DFT results

B1 hafnium(III) nitride
functional: rev-vdW-DF2
unit cell volume (8 atoms): 91.75 Å³

Ba4SbBiO (I4mm)
functional: r2SCAN
unit cell volume (Z = 2): 522.6 Å³

Mg4SSe3 (R3m)
functional: PW91
unit cell volume (hexagonal axes, 24 atoms): 632.9 Å³

CuGePSe (R3m)
functional: PBEsol
unit cell volume (hexagonal axes): 240.7 Å³
number of formula units Z: 3

HfFe4Pd (F-43m)
functional: MACE-MPA-0 (machine-learned potential)
unit cell volume: 329.2 Å³
number of atoms in the cell: 24

B4AlNP4 (R3m)
functional: PBEsol
unit cell volume (hexagonal axes): 345.7 Å³
number of atoms in the cell: 30

TiVCl4 (P2/m)
functional: r2SCAN+U+rVV10
unit cell volume: 129.5 Å³
number of formula units Z: 1

Ge3C (P63mc)
functional: PBE
unit cell volume (8 atoms): 142.7 Å³

Rh2ZnCoBi8 (I4/mmm)
functional: r2SCAN
unit cell volume (Z = 2): 607.4 Å³
volume per atom: 25.31 Å³

LaFeO3 (R-3c)
functional: SOGGA
unit cell volume (hexagonal axes, Z = 6): 332.3 Å³

Li2Ti3NbO8 (P4332)
functional: PET-OMat-S (machine-learned potential)
unit cell volume: 621.7 Å³
number of formula units Z: 4

MnIrSi (P-62m)
functional: r2SCAN
unit cell volume (9 atoms): 126.4 Å³

CaGeSe2 (Fd-3m)
functional: PET-OMat-S (machine-learned potential)
unit cell volume: 1601 Å³
number of formula units Z: 16

R8 Ge (R-3)
functional: PBE
unit cell volume (hexagonal axes): 518.6 Å³
number of atoms in the cell: 24

CaTcH8 (I4mm)
functional: r2SCAN
unit cell volume: 174.6 Å³
number of atoms in the cell: 20
volume per atom: 8.730 Å³

CoFe6Ni7 (P4/mmm)
functional: PET-OMat-S (machine-learned potential)
unit cell volume (14 atoms): 156.0 Å³

LiS8 (P-1)
functional: LDA
unit cell volume: 172.1 Å³
number of formula units Z: 1

HfZrTi2O8 (Pmm2)
functional: MACE-MPA-0+D3(BJ) (machine-learned potential)
unit cell volume: 127.5 Å³
number of formula units Z: 1

manganous oxide (P63/mmc)
functional: r2SCAN+U
unit cell volume (4 atoms): 50.80 Å³

LiHg10Zn6RuO18 (P1)
functional: r2SCAN
unit cell volume: 573.5 Å³
number of formula units Z: 1
volume per atom: 15.93 Å³

Cs5Ge2TeS6 (C2/m)
functional: r2SCAN
unit cell volume (56 atoms): 2186 Å³

AgPb(BF4)F2 (P1)
functional: r2SCAN+rVV10
unit cell volume (9 atoms): 133.4 Å³

Ti2Ge (I4/mmm)
functional: vdW-DF2
unit cell volume (12 atoms): 207.2 Å³

ZnAl31As31Po (R3m)
functional: r2SCANh
unit cell volume (hexagonal axes): 4416 Å³
number of formula units Z: 3

BaGeO3 (P63cm)
functional: r2SCAN
unit cell volume (30 atoms): 428.1 Å³
volume per atom: 14.27 Å³

Zn2MoSiN4 (Pc)
functional: r2SCAN
unit cell volume: 664.3 Å³
number of atoms in the cell: 64

bcc elemental iron (Im-3m)
functional: LDA
unit cell volume: 20.81 Å³
number of atoms in the cell: 2
volume per atom: 10.40 Å³

Ba4Cd4SiGe3 (I4mm)
functional: HISS+SOC
unit cell volume: 691.6 Å³
number of formula units Z: 2

MgBeTe2 (I-42d)
functional: r2SCAN+rVV10
unit cell volume (Z = 4): 440.0 Å³

Mn2Zr3S8 (C2/m)
functional: GAM
unit cell volume: 591.2 Å³
number of atoms in the cell: 26

Pt2Cu3Ga (C2/c)
functional: r2SCAN
unit cell volume: 318.2 Å³
number of atoms in the cell: 24
volume per atom: 13.26 Å³

CaPd3Al2 (P6/mmm)
functional: vdW-DF2
unit cell volume (Z = 1): 116.0 Å³